| crystal | theory | conduction band offset ΔEc (positive if lower in In0.125Ga0.875N) [eV] | calculated band gap Eg of In0.125Ga0.875N [eV] | calculated band gap Eg of In0.375Ga0.625N [eV] |
|---|---|---|---|---|
| interface of InGaN (In content 12.5%) with InGaN (In content 37.5%), coherently strained to (0001)-oriented In0.1875Al0.375Ga0.4375N | HSE06 + SOC | -0.588 | 2.69 | 1.87 |